Ca3PtCrO6 in C2/c | PBE+U | average volume per atom 12.8 Å^3/atom
Cu4Au2O7 in No. 5 | r2SCAN meta-GGA | maximum magnetic moment on an individual atom 0.54 Bohr magnetons | Js 0.00 T
LiMo5As4 in I-4 | r2SCAN meta-GGA | volumetric mass density 8.18 g/cm³ | ΔE vs. competing phases 41 meV atom⁻¹ | cohesive energy 4.45 eV per atom | density of states at the Fermi level 0.47 per eV per atom
CuAlGe in R-3m | r2SCAN meta-GGA | volumetric mass density 5.61 g/cm³ | ΔE vs. competing phases 127 meV atom⁻¹ | cohesive energy 3.82 eV per atom | density of states at the Fermi level 0.30 per eV per atom
NaInO2 in No. 166, under biaxial strain of +2.4% in the (0001) plane | DFT (PBEsol) | average volume per atom 12.8 Å^3/atom
LuCdGe in No. 186 | MACE-MPA-0 (machine-learned potential) (remark: doubtful: it relaxed to a cell whose proportions differ from the given one's by over 8%) | ΔEf -0.36 eV per atom
ordered Si0.5Ge0.5O2 in No. 18 | SevenNet-0 (machine-learned potential) | ΔEf -2.08 eV per atom
AlTiC2 in No. 166 | DFT (PBEsol) | bulk resistivity at room temperature 14.5 μΩ-cm
InTaN2O in C2/m | rVV10 | calculated band gap Eg 0.70 eV
Sc4Hf6Ni9 in No. 2 | r2SCAN meta-GGA | volumetric mass density 9.48 g/cm³ | ΔE vs. competing phases 95 meV atom⁻¹ | cohesive energy 5.43 eV per atom | density of states at the Fermi level 0.72 per eV per atom
Cs2(NO3)Cl in No. 8 | HSE06 hybrid DFT | calculated minimum direct band gap 5.38 eV
SnS4 in P-1 | derived from the RPA on formation and cohesion (on PBEsol's orbitals) | formation energy per sulfur atom in the random phase approximation -0.34 eV
TiO2 in No. 59 | r2SCAN+rVV10 | magnetic moment per atom 0.00 μB/atom
Co2TiIn in No. 225 | r2SCAN meta-GGA | maximum magnetic moment on an individual atom 1.38 Bohr magnetons | Js 0.00 T | magnitude of the spin polarisation P at the Fermi energy 0.0 % | E(lowest non-FM order) − E(FM) -70 meV per magnetic atom
Ba3In2O5Cl2 in No. 139 | an optimally tuned hybrid (PBE-based, with a spin-orbit correction) | calculated difference between the minimum direct gap and the fundamental gap with the optimally tuned hybrid functional 0.90 eV
Ba8Ti3SiS16 in Cm | r2SCAN meta-GGA | calculated Kane energy parameter of the lowest vertical band-to-band transition 0.07 eV
YAgSb2 in No. 129 | DFT (PBEsol) | resistivity of a square wire of width 8 nm at room temperature 35.7 μΩ-cm
Ba2RuNbO6 in No. 123 | HSE03 | calculated band gap Eg 0.00 eV
zinc-blende CdTe in F-43m, +1% biaxial strain in the (001) plane | DFT (PBEsol) | lowest optical phonon frequency at Γ (imaginary shown as negative) 138.9 cm^-1
LuCuS2 in No. 62 | r2SCAN meta-GGA | bulk modulus B0 80 GPa
SrMg2N2 in No. 164 | r2SCAN meta-GGA (remark: without LO-TO splitting) | highest optical phonon frequency at Γ 514 cm^-1
HfTiInC in No. 186 | DFT (PBEsol) | volumetric mass density 9.18 g/cm³ | density of states at the Fermi level 0.27 per eV per atom
AgScS2 in No. 227 | HSE06 hybrid DFT | electronic contribution to the dielectric constant 7.14 | lowest Γ-point optical vibrational wavenumber 27 cm^-1 | highest zone-centre phonon wavenumber with the longitudinal-optical (LO) correction 360 cm^-1 | in-phase vibration frequency of Ag and its periodic replicas 54 cm^-1
Se in No. 152 | DFT-LDA | volumetric mass density 5.695 g/cm³ | mean distance to the closest neighbouring atom 2.451 Å | lattice parameter along the a axis 3.942 Å | c 5.133 Å | average distance from the Se site to its 2 nearest neighbors 2.451 Å [expt.: a = 4.35, c = 4.95 Å (hexagonal, X-ray diffraction); Se (phase not stated): density = 4.81 g/cm³ (printed as specific gravity)]